Simulation summary

Within r2SCAN+U, Cu3O2F2 (P21/c) is found to have a formation energy relative to the convex hull of 33 meV/atom and a crystallographic density D_x of 5.41 g cm⁻³. Within r2SCAN+rVV10 with HSE06 band edges, a vacant Zr site in 1T-S2Zr (P-3m1, no. 164) (remark: further charges may be stable) is found to have an emission linewidth at 300 K for electron capture by the -1 charge state of 0.31 eV. Within r²SCAN, BaN4 (P-1) is found to have a real part of the dielectric constant at a wavelength of 633 nm of -3.2 and an imaginary dielectric function ε_2(633 nm) of 3.5. Within r²SCAN, PtSc6Se3S2 (C2/m) is found to have a Pt 5d orbital occupancy per atom of 9.0, a Pt 5d-band center vs. E_F (occupied states) of -3.95 eV, a Sc 3d orbital occupancy per atom of 1.9, a Sc 3d-band center vs. E_F (occupied states) of -3.14 eV, a Se 4p orbital occupancy per atom of 4.8 and a Se 4p-band center vs. E_F (occupied states) of -4.79 eV. AgSb3Zr5 (P63/mcm, no. 193) was studied in r²SCAN, where its α_V/3 at 300 K equals 9.8 10⁻⁶/K, its average linear CTE (300–1000 K) equals 10.2 10⁻⁶/K, its mean linear CTE at 300 K (full QHA) equals 10.3 10⁻⁶/K, its electronic part of the thermal expansion equals 0.1 10⁻⁶/K, its average Gruneisen parameter at 300 K equals 1.86 and its thermal pressure coefficient at 300 K equals 3.5 MPa/K. Within r²SCAN, D022 Ni3W(100) (film thickness 5.3 Å) is found to have a mean nearest-neighbour distance of 2.452 angstrom, a vertical distance between the film's topmost and bottommost nuclei of 3.537 angstrom and a min. internuclear distance of 2.430 angstrom. Ni12Pt2Si7 (P-6, no. 174) was studied in r²SCAN, where its lightness (L*) equals 78, its CIELAB red-green coordinate a* equals -1, its CIE 1976 b* coordinate equals 4 and its C*_ab equals 4. Within r²SCAN, Ni5Ti3 (P4/mmm, no. 123) is found to have a Ti 3d orbital occupancy per atom of 3.0, a Ti 3d-band center vs. E_F (occupied states) of -2.30 eV, a Ni 3d orbital occupancy per atom of 8.8 and a Ni 3d-band center vs. E_F (occupied states) of -2.11 eV. PoS2Y2 (P-3m1, no. 164) was studied in r²SCAN, where its bandgap (r2SCAN, SOC not included) equals 1.69 eV. Within HSE06, Mg2PbSe4Sn (P2/m, no. 10) (at the lattice parameters of Mg2PbSnS4) is found to have a theoretical E_gap of 0.41 eV. Within r²SCAN, CrTa8 (I4/mmm, no. 139) is found to have a theoretical E_gap of 0.00 eV. Holes in AlBaO5Ta (C2/c, no. 15) was studied in r2SCAN + spin-orbit coupling, where its (S²σ/τ)_max at T = 300 K equals 22 ×10¹⁰ W/(m K² s), its (S²σ/τ)_max at T = 600 K equals 32 ×10¹⁰ W/(m K² s) and its (S²σ/τ)_max at T = 900 K equals 35 ×10¹⁰ W/(m K² s). Within r2SCAN+U, with HSE06's ε∞, γ-Fe2O6W is found to have a wavenumber of the highest vibrational mode at the Brillouin zone center with TO–LO splitting of 848 cm^-1. Within HSE06, CoSn2 (Fm-3m, no. 225) (ε_biax = -1% in the (001) plane) is found to have a theoretical E_gap of 0.00 eV. Pd2YZr (Amm2, no. 38) was studied in r²SCAN, where its width of the hyperbolic region equals 0.00 eV and its average interband dielectric loss factor ε″ over the 800–2500 nm band equals 37. AlN3Sc2 (C2/m, no. 12) was studied in PBEsol, where its lowest ω_opt(Γ) (< 0 if imaginary) equals 162.0 cm^-1. Within r2SCAN+U, AlO8TiW2 (P-1, no. 2) is found to have a shear elastic modulus of 97.4 GPa, a Young's modulus of 256 GPa, a ν of 0.32, a crystallographic density D_x of 7.53 g cm⁻³, a K of 231 GPa and an A_U of 0.82. scheelite-type GeO4Zr was studied in PBEsol, where its lowest ω_opt(Γ) (< 0 if imaginary) equals 159.3 cm^-1, its average high-frequency dielectric constant equals 4.973, its n_avg (long-wavelength limit, mean over directions) equals 2.230 and its linear birefringence (e-ray index minus o-ray index) equals -0.064. Within r²SCAN, Cr2GaV6 (C2/m, no. 12) is found to have a Ga 4p orbital occupancy per atom of 2.8 and a Ga 4p-band center vs. E_F (occupied states) of -3.03 eV. C12H8Cl2FeN4 (P21/c, no. 14) was studied in r2SCAN+rVV10, where its enthalpy of formation equals -0.05 eV atom⁻¹. Na2Pd3S4 (Fddd, no. 70) was studied in r²SCAN, where its conduction-band density-of-states effective mass equals 1.2 m₀, its effective conduction band density of states (300 K) equals 3.5e+19 cm^-3, its energy difference between the first and second conduction bands equals 0.26 eV, its hole eff. mass equals 2.2 m₀, its hole DOS effective mass equals 3.1 m₀ and its VB effective density of states at 300 K equals 1.4e+20 cm^-3. Within r²SCAN, Zr6BAs2 (P-62m) is found to have an As 4p orbital occupancy per atom of 3.7 and an As 4p-band center vs. E_F (occupied states) of -3.95 eV. Within r²SCAN, Ag2GeO3 (Cmc21, no. 36) is found to have an Ag root mean square displacement (1D RMSD) at 0 K of 0.052 angstrom, a Ge root mean square displacement (1D RMSD) at 0 K of 0.039 angstrom and an O root mean square displacement (1D RMSD) at 0 K of 0.063 angstrom. C4H9ClN2 (C2/c, no. 15) was studied in r2SCAN+rVV10, where its enthalpy of formation equals -0.26 eV atom⁻¹. ZnVO(PO4) (C2/c) was studied in HSE06, where its theoretical minimum direct energy gap equals 2.83 eV. Within r²SCAN, As2MgO8Zn2 (P21/c, no. 14) is found to have an electron polaron coupling constant α of 2.07, an electron-polaron binding energy E_b of 120 meV, an electron polaron mass of 0.58 m₀ and a mean longitudinal optical phonon energy of 56 meV. CuP2Y (P4/nmm, no. 129) was studied in r²SCAN, where its absorptive part of the interband relative permittivity at 3 eV equals 12 and its absorptive part of the interband relative permittivity at 5 eV equals 7.9. Within PBEsol, CaIrO3-type MgO3Si (+1.12% shear, axes [010] and [100]) is found to have a lowest ω_opt(Γ) (< 0 if imaginary) of 206.2 cm^-1. Within r²SCAN, CoGa5Lu (P4/mmm, no. 123) is found to have an avg. Bader charge (Lu) of 1.45 e, an avg. Bader charge (Co) of -0.57 e and an avg. Bader charge (Ga) of -0.18 e. N-type conduction in Ag2S (P212121, no. 19) was studied in HSE06 + spin-orbit coupling, where its Seebeck coefficient α for a doping density of 1e+18/cm³ at 600 K equals -107 uV/K, its Seebeck coefficient α for a doping density of 1e+19/cm³ at 600 K equals -133 uV/K and its Seebeck coefficient α for a doping density of 1e+20/cm³ at 600 K equals -52 uV/K. HfSe2Cl12 (Fdd2) was studied in r2SCAN+rVV10, where its formation energy relative to the convex hull equals 0.0 meV/atom, its cohesive energy equals 2.94 eV atom⁻¹, its crystallographic density D_x equals 3.22 g cm⁻³ and its formation energy with SOC equals -1.084 eV atom⁻¹. Within r²SCAN, melt-quenched amorphous Co72Nb6P17C5 (remark: a learned potential made the glass) is found to have a dens. of 8.085 g cm⁻³ and a per-atom formation energy of -0.067 eV atom⁻¹.